TaB2(10-11) [P6/mmm]/ScNiSb(110) [F-43m] interface by r2SCAN+rVV10 → smallest cross-interface atomic separation 2.08 angstrom, interfacial dipole 0.67 eV
Au(110) [Fm-3m]/Sb2Se3(100) [Pnma] interface by r2SCAN+rVV10 → smallest cross-interface atomic separation 2.56 angstrom, interfacial dipole 0.545 eV
NbB2(10-11) [P6/mmm]/Rb2Te(110) [Fm-3m] interface by r2SCAN+rVV10 → smallest cross-interface atomic separation 2.91 angstrom, interfacial dipole 2.09 eV
Pm-3m NbO(100) on C2/m Ga2O3(100) by r2SCAN+rVV10 → smallest cross-interface atomic separation 2.13 angstrom, interfacial dipole -0.59 eV
Ni3Sn4(20-1) [C2/m]/TlBiS2(0001) [R-3m] interface by r2SCAN+rVV10 → smallest cross-interface atomic separation 2.52 angstrom
Ru(0001) [P63/mmc]/RbHoS2(0001) [R-3m] interface by r2SCAN+rVV10 → smallest cross-interface atomic separation 3.40 angstrom, interfacial dipole 3.34 eV
TaB2(0001) [P6/mmm]/InP(111)B [F-43m] interface, fit 2 by r2SCAN+rVV10 → smallest cross-interface atomic separation 2.51 angstrom, interfacial dipole -0.178 eV
SrMnO3(110) [Pm-3m]/LaGaO3(001) [Pnma] interface by r2SCAN+rVV10 → smallest cross-interface atomic separation 1.88 angstrom
In(101) [I4/mmm]/KCuO2(010) [Cmcm] interface by r2SCAN+rVV10 → smallest cross-interface atomic separation 2.21 angstrom, interfacial dipole 1.94 eV
Im-3m Nb(111) on P63/mmc MnTe(0001) by r2SCAN+rVV10 → smallest cross-interface atomic separation 2.75 angstrom, interfacial dipole -1.49 eV
W(110) [Im-3m]/CoAsS(010) [Pca21] interface by r2SCAN+rVV10 → smallest cross-interface atomic separation 2.35 angstrom, interfacial dipole 0.124 eV
TiAl(001) [P4/mmm]/In2Si2O7(110) [C2/m] interface by r2SCAN+rVV10 → smallest cross-interface atomic separation 1.99 angstrom, interfacial dipole 0.59 eV
YSi2(10-11) [P6/mmm]/4H SiC(11-20) interface by r2SCAN+rVV10 → smallest cross-interface atomic separation 1.89 angstrom, interfacial dipole -0.82 eV
Pm-3m HoTl(110) on Fm-3m SrO(100), fit 2 by r2SCAN+rVV10 → smallest cross-interface atomic separation 2.23 angstrom, interfacial dipole 3.85 eV
PtSi(100) [Pnma]/HfGeO4(112) [I41/a] interface by r2SCAN+rVV10 → smallest cross-interface atomic separation 1.65 angstrom, interfacial dipole 0.467 eV
TaO2(110) [P42/mnm]/MgS(100) [Fm-3m] interface by r2SCAN+rVV10 → smallest cross-interface atomic separation 1.97 angstrom, interfacial dipole 1.11 eV
Nb2Se3(10-1) [P21/m]/Bi2S3(100) [Pnma] interface by r2SCAN+rVV10 → smallest cross-interface atomic separation 2.87 angstrom, interfacial dipole 0.24 eV
Au(110) [Fm-3m]/RbTmS2(10-14) [R-3m] interface by r2SCAN+rVV10 → smallest cross-interface atomic separation 2.43 angstrom, interfacial dipole 2.00 eV
P63/mcm Hf5Si3(0001) on P-3m1 CaZn2P2(0001) by r2SCAN+rVV10 → smallest cross-interface atomic separation 2.50 angstrom, interfacial dipole -0.66 eV
ScPd3(110) [Pm-3m]/AlGaN2(100) [Pmc21] [wurtzite (11-20)] interface, fit 2 by r2SCAN+rVV10 → smallest cross-interface atomic separation 2.12 angstrom, interfacial dipole -0.751 eV
Pa-3 PdSb2(111) on P63/mmc Pt2B(0001) by r2SCAN+rVV10 → smallest cross-interface atomic separation 2.70 angstrom, contact potential difference (CPD) -0.90 eV
TiGe2(001) [Fddd]/PdSe2(001) [Pbca] interface by r2SCAN+rVV10 → smallest cross-interface atomic separation 2.48 angstrom, interfacial dipole -0.61 eV
IrO2(110) [P42/mnm]/SmSF(001) [P4/nmm] interface by r2SCAN+rVV10 → smallest cross-interface atomic separation 2.31 angstrom, interfacial dipole 0.0392 eV
Pm-3m ScAl3(111) on P-1 CaGe2O5(100) by r2SCAN+rVV10 → smallest cross-interface atomic separation 1.83 angstrom, interfacial dipole -0.98 eV
LaCuO3(01-12) [R-3c]/NbP(001) [I41md] interface by r2SCAN+rVV10 → smallest cross-interface atomic separation 1.97 angstrom
W2C(101) [Pbcn]/Zr3GeO8(101) [I-42m] interface by r2SCAN+rVV10 → smallest cross-interface atomic separation 2.02 angstrom, interfacial dipole 0.99 eV
CuTe(001) [Pmmn]/Bi2O2Se(101) [I4/mmm] interface by r2SCAN+rVV10 → smallest cross-interface atomic separation 3.32 angstrom, interfacial dipole 0.122 eV
YSi2(103) [I41/amd]/MnTe(10-12) [P63/mmc] interface by r2SCAN+rVV10 → smallest cross-interface atomic separation 2.61 angstrom, interfacial dipole -0.0393 eV
Fm-3m PbS(100) on I-42d SiO2(001) by r2SCAN+rVV10 → smallest cross-interface atomic separation 2.10 angstrom
NiAl(110) [Pm-3m]/SnSe(100) [Pnma] interface by r2SCAN+rVV10 → smallest cross-interface atomic separation 2.55 angstrom, interfacial dipole 0.64 eV
Im-3m Mo(100) on P4/nmm SrTiN2(001) by r2SCAN+rVV10 → smallest cross-interface atomic separation 1.93 angstrom, interfacial dipole 2.78 eV
Sc2C(0001) [P-3m1]/Tm2O2S(0001) [P-3m1] interface by r2SCAN+rVV10 → smallest cross-interface atomic separation 2.09 angstrom, interfacial dipole 2.35 eV